Computed values

Calculations on cubic Lu₂Sn₂O₇ (space group Fd3̄m) (temperature: 300) with Boltzmann equation in PET-MAD, on a structure that the potential relaxed and DFT didn't yield a mean lattice thermal conductivity at 300 K by the Boltzmann equation in a learned potential of 3.02 W/(m K), a lattice thermal conductivity in its best direction at 300 K by the Boltzmann equation in a learned potential of 3.02 W/(m K), a lattice thermal conductivity in its worst direction at 300 K by the Boltzmann equation in a learned potential of 3.02 W/(m K), a ratio of the best direction's lattice thermal conductivity to the worst's at 300 K by the Boltzmann equation in a learned potential of 1.00, a mean lattice thermal conductivity with one isotope of each element at 300 K by the Boltzmann equation in a learned potential of 3.03 W/(m K) and a mean width of the phonons, as a share of their frequency, at 300 K by the Boltzmann equation in a learned potential of 3.49 %. Calculations on triclinic Sr₅Cu₆O₁₄ (space group P1̄) (temperature: 300) with Boltzmann equation in PET-MAD, on a structure that the potential relaxed and DFT didn't yield a mean lattice thermal conductivity at 300 K by the Boltzmann equation in a learned potential of 2.22 W/(m K), a lattice thermal conductivity in its best direction at 300 K by the Boltzmann equation in a learned potential of 2.85 W/(m K), a lattice thermal conductivity in its worst direction at 300 K by the Boltzmann equation in a learned potential of 1.37 W/(m K), a ratio of the best direction's lattice thermal conductivity to the worst's at 300 K by the Boltzmann equation in a learned potential of 2.07, a mean lattice thermal conductivity with one isotope of each element at 300 K by the Boltzmann equation in a learned potential of 2.23 W/(m K) and a mean width of the phonons, as a share of their frequency, at 300 K by the Boltzmann equation in a learned potential of 2.35 %. Calculations on orthorhombic LaScO₃ (space group Pnma) (temperature: 300) with Boltzmann equation in PET-MAD, on a structure that the potential relaxed and DFT didn't yield a mean lattice thermal conductivity at 300 K by the Boltzmann equation in a learned potential of 4.27 W/(m K), a mean lattice thermal conductivity with one isotope of each element at 300 K by the Boltzmann equation in a learned potential of 4.27 W/(m K), a mean width of the phonons, as a share of their frequency, at 300 K by the Boltzmann equation in a learned potential of 2.64 %, a share of the lattice thermal conductivity that is tunnelling between modes at 300 K by the Boltzmann equation in a learned potential of 10.88 %, a share of the heat-carrying phonons' scattering that is by four-phonon collisions at 300 K by the Boltzmann equation in a learned potential of 7.8 % and a free path beyond which half of the heat is carried at 300 K by the Boltzmann equation in a learned potential of 32.0 nm. Calculations on cubic Ag₂PbHf₃S₈ (space group P4₃32) (temperature: 300) with Boltzmann equation in PET-MAD, on a structure that the potential relaxed and DFT didn't yield a mean lattice thermal conductivity at 300 K by the Boltzmann equation in a learned potential of 1.20 W/(m K), a lattice thermal conductivity in its best direction at 300 K by the Boltzmann equation in a learned potential of 1.20 W/(m K), a lattice thermal conductivity in its worst direction at 300 K by the Boltzmann equation in a learned potential of 1.20 W/(m K), a ratio of the best direction's lattice thermal conductivity to the worst's at 300 K by the Boltzmann equation in a learned potential of 1.00, a mean lattice thermal conductivity with one isotope of each element at 300 K by the Boltzmann equation in a learned potential of 1.20 W/(m K) and a mean width of the phonons, as a share of their frequency, at 300 K by the Boltzmann equation in a learned potential of 3.94 %.